Calculated properties

G0W0 with the Wannier-Mott model (from r2SCAN) gives GeIrSe (P2₁/c) (remark: estimated for the indirect exciton, with the direct one at 1.62 eV, and with the binding by the Wannier-Mott model) a calculated optical bandgap at the G0W0/BSE level of 1.33 eV.

G0W0 with the Bethe-Salpeter equation (from r2SCAN) predicts that tetrasodium silicate (P1̄) has a calculated optical bandgap at the G0W0/BSE level of 5.74 eV, a lowest G₀W₀-BSE excitation energy at Q = 0 of 5.83 eV and a calculated exciton binding energy included in the optical gap of 1.05 eV.